At the r2SCAN level, EuSnI$_4$ (P2/m, no. 10) shows a unit cell volume of 270.0 Å³ and a number of atoms in the cell of 6.
According to PET-OMAD-S+D3(BJ) (machine-learned potential), Mo4S3Te5 (Pm) has a unit cell volume of 248.7 Å³, a number of formula units Z of 1 and a volume per atom of 20.72 Å³.
According to r²SCAN+rVV10, Ra2TeF2 (I4/mmm) has a unit cell volume of 286.2 Å³, a number of formula units Z of 2 and a volume per atom of 28.62 Å³.
According to HSE06+D3, CuSbS3 (P21/c) has a unit cell volume (Z = 4) of 407.2 Å³ and a volume per atom of 20.36 Å³.
According to B3PW91, Na$_2$B$_2$ZrO$_6$ (R-3m, no. 166) has a unit cell volume (hexagonal axes) of 389.8 Å³ and a number of formula units Z of 3.
According to r2SCAN, TaTc3 (Fm-3m) has a unit cell volume (Z = 4) of 242.6 Å³.
According to r²SCAN+SOC, Ag$_3$ZnIn$_2$ (P4/mmm, no. 123) has a unit cell volume of 112.5 Å³ and a number of formula units Z of 1.
According to r2SCAN, ScIrO$_4$ (I4$_1$md, no. 109) has a unit cell volume of 272.6 Å³ and a number of atoms in the cell of 24.
At the PBEsol level, CsAu$_3$Se$_2$ (P-3m1, no. 164) shows a unit cell volume (6 atoms) of 177.6 Å³.
At the PET-MAD-S 1.6 (machine-learned potential) level, In6PSb3As2 (C2) shows a unit cell volume (Z = 2) of 743.4 Å³.
According to rVV10, InAlS3 (C2/m) has a unit cell volume of 474.9 Å³, a number of formula units Z of 4 and a volume per atom of 23.75 Å³.
According to PBEsol, TiCr2TaC2 (P63/mmc) has a unit cell volume (12 atoms) of 132.9 Å³.
At the rev-vdW-DF2 level, β-SnS (Cmcm, no. 63) shows a unit cell volume (Z = 4) of 192.9 Å³.
According to r²SCAN-L, Cs3KTe2 (P-4m2) has a unit cell volume of 334.5 Å³, a number of atoms in the cell of 6 and a volume per atom of 55.74 Å³.
At the r²SCAN+U level, NiMn$_8$Cl$_{18}$ (P-3m1, no. 164) shows a unit cell volume (27 atoms) of 609.4 Å³.
According to r²SCAN+SOC, YPt$_2$Sn (Fm-3m, no. 225) has a unit cell volume (16 atoms) of 310.8 Å³ and a volume per atom of 19.43 Å³.
At the r2SCAN level, Cs$_8$Po (I4/m, no. 87) shows a unit cell volume (18 atoms) of 1833 Å³.
According to r²SCAN+rVV10, Sc$_4$Se$_3$SCl$_4$ (Fmm2, no. 42) has a unit cell volume (48 atoms) of 1163 Å³ and a volume per atom of 24.23 Å³.
According to r2SCAN, Hf(HPO$_3$)$_2$ (P-3m1, no. 164) has a unit cell volume of 143.1 Å³ and a number of formula units Z of 1.
According to r2SCAN, BaZn(BO$_3$)F (P-6, no. 174) has a unit cell volume of 95.27 Å³ and a number of formula units Z of 1.
According to PBEsol, HgCd$_5$Se$_2$Te$_4$ (P3m1, no. 156) has a unit cell volume of 386.0 Å³ and a number of atoms in the cell of 12.
According to rev-vdW-DF2, Hf$_2$TeSH$_2$Br$_2$ (Pm, no. 6) has a unit cell volume (Z = 1) of 155.8 Å³.
At the r2SCAN level, Ba2BiTaO6 (R-3) shows a unit cell volume (hexagonal axes) of 473.3 Å³ and a number of atoms in the cell of 30.
At the HSE06 level, Re$_3$FeB$_4$ (Pm, no. 6) shows a unit cell volume (8 atoms) of 77.04 Å³.
At the HSE06 level, NbPd$_2$ (Immm, no. 71) shows a unit cell volume of 92.69 Å³, a number of atoms in the cell of 6 and a volume per atom of 15.45 Å³.
According to r2SCAN, Mo$_2$WGa$_3$O$_{12}$ (C2/m, no. 12) has a unit cell volume of 382.7 Å³ and a number of atoms in the cell of 36.
According to MEAM (force field), Mn$_4$Co$_3$Ni (I4/mmm, no. 139) has a unit cell volume of 182.6 Å³ and a number of atoms in the cell of 16.
According to r2SCAN, HfV$_4$Ru$_5$ (P4/mmm, no. 123) has a unit cell volume (10 atoms) of 141.3 Å³.
At the r2SCAN level, NaYSiO$_4$ (Pnma, no. 62) shows a unit cell volume (Z = 4) of 366.2 Å³.
At the r²SCAN-L level, MgScZn$_2$ (Fm-3m, no. 225) shows a unit cell volume of 278.6 Å³ and a number of atoms in the cell of 16.
At the r2SCAN level, Hf$_2$InC (R-3m, no. 166) shows a unit cell volume (hexagonal axes, Z = 3) of 210.9 Å³ and a volume per atom of 17.57 Å³.
According to SevenNet-0 (machine-learned potential), La$_2$P (I4/mmm, no. 139) has a unit cell volume (12 atoms) of 331.6 Å³ and a volume per atom of 27.63 Å³.